First-principles data

Crystal, Space group, Functional, Result
Ge8H19AlCl2N2, P21, rVV10, conventional cell volume (Z = 2) 978.4 Å³; volume per atom 15.29 Å³
BiMgRaH, P3m1, PET-MAD-S 1.6 (machine-learned potential), cell volume V (Z = 1) 117.7 Å³